LuPd (100)/TiO2 (100) (P42/mnm) interface
functional: r²SCAN+rVV10
minimum distance across the interface d_min: 2.08 angstrom
potential step due to the interface dipole: -1.74 eV

Fm-3m HoAs(100) on F-43m BAs(110)
functional: r²SCAN+rVV10
minimum distance across the interface d_min: 2.22 angstrom
potential step due to the interface dipole: -0.92 eV

NbGe2 (10-10)/SiGe (110) interface
functional: r²SCAN+rVV10
minimum distance across the interface d_min: 2.41 angstrom
potential step due to the interface dipole: -1.21 eV

P63/mmc Nd(0001) on Fddd RuGa2(010)
functional: r²SCAN+rVV10
minimum distance across the interface d_min: 2.87 angstrom
potential step due to the interface dipole: -1.52 eV

Mo2N (001)/ZnCr2O4 (100) interface
functional: r²SCAN+rVV10
minimum distance across the interface d_min: 1.98 angstrom
potential step due to the interface dipole: -1.96 eV

Pm-3m ScPt(110) on P4mm PbTiO3(100)
functional: r²SCAN+rVV10
minimum distance across the interface d_min: 2.00 angstrom
potential step due to the interface dipole: 0.0798 eV

In (001)/LaOS (111) interface
functional: r²SCAN+rVV10
minimum distance across the interface d_min: 2.27 angstrom
potential step due to the interface dipole: 1.47 eV

tetragonal MoO2 (100)/monoclinic ZrO2 (110) interface
functional: r²SCAN+rVV10
minimum distance across the interface d_min: 1.79 angstrom
potential step due to the interface dipole: 1.84 eV